Simulation summary

With r2SCAN meta-GGA, we obtain for LaMg11Rh in C2/m an interband ε2 (0.5 eV) of 116, an interband ε2 (0.75 eV) of 63, an interband ε2 (1 eV) of 41, an interband ε2 (1.25 eV) of 31, an interband ε2 (1.5 eV) of 27 and an interband ε2 (2 eV) of 17.
With r2SCAN meta-GGA, we obtain for PtGe3O8 in C2/c a formation energy of -1.48 eV/atom.